With DFT-PBE, we obtain for CoNiSi4 [P4/mmm, #123] a volume of the conventional unit cell of 77.98 Å³, a number of formula units Z of 1 and a volume per atom of 13.00 Å³.
With DFT-r2SCAN, we obtain for WTaCu2 [P-6m2, #187] a unit cell volume of 58.42 Å³ and a number of formula units Z of 1.
Calculations on Ag3Hg [P63/mmc, #194] with DFT-r2SCAN yield a unit cell volume (Z = 2) of 146.3 Å³ and a volume per atom of 18.29 Å³.
With RPBE+D3, we obtain for In3PAsSb [Cm] a unit cell volume (Z = 2) of 363.6 Å³.
With DFT-r2SCAN, we obtain for Yb(HF)(BF4)2F [P21/m] a unit-cell volume (Z = 2) of 303.5 Å³ and a volume per atom of 10.84 Å³.
With SevenNet-l3i5 (machine-learned potential), we obtain for Sn5S4Se [C2/m, #12] a unit cell volume (20 atoms) of 509.7 Å³.
With DFT-r2SCAN, we obtain for W2Ge [Pmma] a conventional cell volume of 1438 Å³, a number of formula units Z of 26 and a volume per atom of 18.43 Å³.
Calculations on Sc4ZnS2 [Cmcm] with DFT-PBEsol yield a unit cell volume (28 atoms) of 530.3 Å³ and a volume per atom of 18.94 Å³.
With DFT-HSE06, we obtain for Ca2MgS3 [P-3m1] a volume of the unit cell of 127.0 Å³, a number of formula units Z of 1 and a volume per atom of 21.16 Å³.
With DFT-r2SCAN, we obtain for MgBe3H8 [P-4, #81] a unit cell volume (12 atoms) of 116.2 Å³ and a volume per atom of 9.680 Å³.
Calculations on Pd2TiAl [P4/mmm, #123] with DFT-r2SCAN yield a unit-cell volume of 59.36 Å³ and a number of formula units Z of 1.
With DFT-PBEsol, we obtain for Sc3AlN4 [C2/m, #12] a unit cell volume of 168.4 Å³, a number of atoms in the cell of 16 and a volume per atom of 10.52 Å³.
With DFT-PBEsol, we obtain for ZrTaNi2Si4 [P4mm] a cell volume V of 113.1 Å³ and a number of atoms in the cell of 8.
Calculations on Ta2PdSi2 [Immm, #71] with r2SCAN+SOC yield a conventional cell volume of 149.9 Å³ and a number of atoms in the cell of 10.
Calculations on CrTa4NbB6 [P2/m] with DFT-r2SCAN yield a unit-cell volume (12 atoms) of 138.8 Å³.
With GFN1-xTB (tight binding), we obtain for Sn2Ge5Si [Ama2, #40] a unit cell volume of 822.3 Å³ and a number of atoms in the cell of 32.